Calculated properties

## 4H-SiC (space group P63mc), B on Si's site next to vanadium (V, which isn't a vacancy) on Si's site
DFT-r2SCAN results
pairing energy (energy released on pairing) for ($\mathrm{B_{Si}}$-$\mathrm{V_{Si}}$)$^{0}$ from $\mathrm{B_{Si}}^{-1}$ + $\mathrm{V_{Si}}^{+1}$: 0.57 eV
pairing energy (energy released on pairing) for ($\mathrm{B_{Si}}$-$\mathrm{V_{Si}}$)$^{-1}$ from $\mathrm{B_{Si}}^{-1}$ + $\mathrm{V_{Si}}^{0}$: 0.11 eV
pairing energy (energy released on pairing) for ($\mathrm{B_{Si}}$-$\mathrm{V_{Si}}$)$^{-2}$ from $\mathrm{B_{Si}}^{-1}$ + $\mathrm{V_{Si}}^{-1}$: -0.37 eV

## m-HfO$_{2}$, $\mathrm{Nb_{Hf}}$-$\mathrm{N_{i}}$ pair
DFT-HSE06 results
remark: Nb_Hf–N_i(-2) can rearrange into a lower defect; Nb_Hf–N_i can rearrange into a lower defect; N_i(-3) can rearrange into a lower defect; the host may rearrange around N_i(-3); N_i can rearrange into a lower defect
pairing energy (energy released on pairing) for ($\mathrm{Nb_{Hf}}$-$\mathrm{N_{i}}$)$^{-2}$ from $\mathrm{Nb_{Hf}}^{+1}$ + $\mathrm{N_{i}}^{-3}$: 1.38 eV

## ordered Hf$_{0.5}$Zr$_{0.5}$O$_{2}$ (space group Pc, monoclinic), $\mathrm{Al_{Zr}}$-$\mathrm{Si_{Hf}}$ pair, ordered alloy
PBE0 results
remark: the host may rearrange around Al_Zr–Si_Hf(+1)
pairing energy (energy released on pairing) for ($\mathrm{Al_{Zr}}$-$\mathrm{Si_{Hf}}$)$^{+1}$ from $\mathrm{Al_{Zr}}^{0}$ + $\mathrm{Si_{Hf}}^{+1}$: 0.52 eV

## zinc-blende AlAs (space group F$\bar{4}$3m, cubic), $\mathrm{Si_{Al}}$-$\mathrm{Va_{As}}$ pair
DFT-HSE06 results
remark: Si_Al–v_As can rearrange into a lower defect
pairing energy (energy released on pairing) for ($\mathrm{Si_{Al}}$-$\mathrm{Va_{As}}$)$^{+2}$ from $\mathrm{Si_{Al}}^{+1}$ + $\mathrm{Va_{As}}^{+1}$: -0.09 eV
pairing energy (energy released on pairing) for ($\mathrm{Si_{Al}}$-$\mathrm{Va_{As}}$)$^{0}$ from $\mathrm{Si_{Al}}^{+1}$ + $\mathrm{Va_{As}}^{-1}$: 0.68 eV
pairing energy (energy released on pairing) for ($\mathrm{Si_{Al}}$-$\mathrm{Va_{As}}$)$^{-1}$ from $\mathrm{Si_{Al}}^{+1}$ + $\mathrm{Va_{As}}^{-1}$ + e⁻: 1.19 eV

## cubic In$_{2}$O$_{3}$, $\mathrm{Ga_{In}}$-$\mathrm{Ti_{In}}$ pair
DFT-r2SCAN results
pairing energy (energy released on pairing) for ($\mathrm{Ga_{In}}$-$\mathrm{Ti_{In}}$)$^{+1}$ from $\mathrm{Ga_{In}}^{0}$ + $\mathrm{Ti_{In}}^{+1}$: -0.01 eV

## wurtzite AlN, $\mathrm{Ca_{Al}}$-$\mathrm{Ga_{Al}}$ pair
DFT-HSE06 results
pairing energy (energy released on pairing) for ($\mathrm{Ca_{Al}}$-$\mathrm{Ga_{Al}}$)$^{+1}$ from $\mathrm{Ca_{Al}}^{+1}$ + $\mathrm{Ga_{Al}}^{0}$: 0.02 eV
pairing energy (energy released on pairing) for ($\mathrm{Ca_{Al}}$-$\mathrm{Ga_{Al}}$)$^{0}$ from $\mathrm{Ca_{Al}}^{0}$ + $\mathrm{Ga_{Al}}^{0}$: 0.01 eV
pairing energy (energy released on pairing) for ($\mathrm{Ca_{Al}}$-$\mathrm{Ga_{Al}}$)$^{-1}$ from $\mathrm{Ca_{Al}}^{-1}$ + $\mathrm{Ga_{Al}}^{0}$: -0.04 eV

## baddeleyite (ZrO$_{2}$), $\mathrm{Ca_{Zr}}$-$\mathrm{Y_{Zr}}$ pair
PBE0 results
remark: the host may rearrange around Ca_Zr–Y_Zr(0); the host may rearrange around Ca_Zr(0)
pairing energy (energy released on pairing) for ($\mathrm{Ca_{Zr}}$-$\mathrm{Y_{Zr}}$)$^{0}$ from $\mathrm{Ca_{Zr}}^{0}$ + $\mathrm{Y_{Zr}}^{0}$: 0.82 eV

## zircon-type HfSiO$_{4}$, $\mathrm{B_{Si}}$-$\mathrm{N_{O}}$ pair
PBE0 results
remark: B_Si–N_O(+1) has rearranged away from the named sites
pairing energy (energy released on pairing) for ($\mathrm{B_{Si}}$-$\mathrm{N_{O}}$)$^{+1}$ from $\mathrm{B_{Si}}^{0}$ + $\mathrm{N_{O}}^{+1}$: 2.98 eV